Calculated properties

When CaIn2PbCl6 in R3, No. 146 is calculated with vdW-DF, the cell volume (hexagonal axes) is 1026 Å³, the number of atoms in the cell is 30 and the volume per atom is 34.20 Å³.
We ran r2SCAN+D3(BJ) on TiMo2S6 in Cm, No. 8 and found that its volume of the unit cell is 325.1 Å³ and its number of atoms in the cell is 18.
When hexagonal TiB2 is calculated with r2SCAN+rVV10, the volume of the unit cell is 25.52 Å³ and the number of formula units Z is 1.
When K2TaCl6 in I4/mmm is calculated with MS2, the volume of the conventional unit cell is 485.1 Å³, the number of atoms in the cell is 18 and the volume per atom is 26.95 Å³.
We ran r2SCAN+D3(BJ) on TiSn4S5Se5 in Cm, No. 8 and found that its volume of the unit cell is 722.5 Å³ and its number of atoms in the cell is 30.
We ran GGA-PBE on CrMnTe2 in P4/mmm, No. 123 and found that its unit-cell volume is 93.75 Å³ and its number of formula units Z is 1.
When tetragonal TlInTe2 in I4/mcm, No. 140 is calculated with r2SCAN+rVV10, the unit cell volume is 524.6 Å³ and the number of atoms in the cell is 16.
When Ag3AuS2 in Ibam, No. 72 is calculated with r2SCAN meta-GGA (remark: doubtful: it relaxed to a cell whose proportions differ from the given one's by over 8%), the cell volume (Z = 4) is 471.0 Å³.
When ScGaAl2N4 in R3m, No. 160 is calculated with PET-OMat-S (machine-learned potential), the unit-cell volume (hexagonal axes) is 229.0 Å³, the number of atoms in the cell is 24 and the volume per atom is 9.541 Å³.
When W2CrS4Se2 in P3m1, No. 156 is calculated with r2SCAN+rVV10, the volume of the conventional unit cell (9 atoms) is 170.5 Å³.
We ran HSE06 hybrid DFT on Hg7Al in Fm-3m, No. 225 and found that its unit cell volume is 784.2 Å³ and its number of formula units Z is 4.
We ran Stillinger-Weber (force field) on Cd3S2Se in P6_3mc, No. 186 and found that its conventional cell volume is 309.1 Å³, its number of formula units Z is 2 and its volume per atom is 25.76 Å³.
When CrFeHgZn in P4mm is calculated with GGA-PBEsol (remark: not the ground state), the unit cell volume is 58.72 Å³, the number of formula units Z is 1 and the volume per atom is 14.68 Å³.
We ran GGA-PBE on CsCl-type CsI in Pm-3m, No. 221 and found that its cell volume V is 101.6 Å³, its number of formula units Z is 1 and its volume per atom is 50.81 Å³.
When SrHfO3 in Imma, No. 74 is calculated with r2SCAN meta-GGA, the unit-cell volume is 273.6 Å³ and the number of atoms in the cell is 20.
When ZrNbN2 in R-3m, No. 166 is calculated with r2SCAN meta-GGA, the volume of the unit cell (hexagonal axes, 12 atoms) is 136.3 Å³ and the volume per atom is 11.36 Å³.